With HSE06+BSE, we obtain for cubic Cs2H6Pd in Fm-3m (3 GPa) a real part of the complex refractive index at 589 nm with excitonic effects of 2.024.

With HSE06+BSE, we obtain for cubic H6K2Pd in Fm-3m a real part of the complex refractive index at 589 nm with excitonic effects of 2.018.

With G0W0+BSE, we obtain for orthorhombic Mg3SSe2 in Immm a real part of the complex refractive index at 589 nm with excitonic effects of 2.532.

Calculations on orthorhombic GeMg2O4 in Cmc21 (at the lattice parameters of Mg2SiO4) with HSE06+BSE yield a real part of the complex refractive index at 589 nm with excitonic effects of 1.862. As measured, unstrained GeMg2O4 (spinel, Fd-3m) has a refractive index of 1.768 (at 589 nm).

Calculations on rhombohedral O2Pd in R-3m (at the lattice parameters of NiO2) with HSE06+BSE yield a real part of the complex refractive index at 589 nm with excitonic effects of 3.244.

With G0W0+BSE, we obtain for orthorhombic GeLiNO in Pmmn a real part of the complex refractive index at 589 nm with excitonic effects of 2.194.

With HSE06+BSE, we obtain for tetragonal BeGeN2 in I-42d a real part of the complex refractive index at 589 nm with excitonic effects of 2.332.

With G0W0+BSE, we obtain for PbSc2ZrO6 in R32 a real part of the complex refractive index at 589 nm with excitonic effects of 2.488.

With HSE06+BSE, we obtain for ScInAl2N4 in P4/mmm (on the lattice of ScInGa2N4) a real part of the complex refractive index at 589 nm with excitonic effects of 2.781.